First-principles data

When MnPd<sub>6</sub>Ga<sub>5</sub> [Cmmm, no. 65] is calculated with r²SCAN, the DOS at the Fermi level is 0.34 per eV per atom. We ran r²SCAN on Y<sub>3</sub>Co<sub>8</sub>Zn [R3m, no. 160] and found that its volume is 14.7 A^3/atom. When RbCaMnBr5 [C2/c] is calculated with r²SCAN+U+rVV10, the m<sub>e</sub>* (10° from c*) is 1.4 m_e, the electron effective mass at 10° from the a axis is 1.7 m_e and the effective mass of electrons along the crystallographic b axis is 1.9 m_e. When Y<sub>3</sub>Ru<sub>2</sub>Pd [P4/mmm, no. 123] is calculated with r²SCAN, the formation energy from the elements is -0.55 eV per atom.